DFT results

## HfTa2C3 (Immm)
r²SCAN results
plasma energy ħω_p: 6.8 eV
vF,rms: 0.89 ×10⁶ m/s
logarithmic average phonon frequency ω_log: 24 meV
ħω̄_2: 42 meV
EPC constant λ × second moment of the phonon energy ⟨ω²⟩: 1200 meV²
phonon energy at 50% of the integrated e-ph coupling strength λ: 18 meV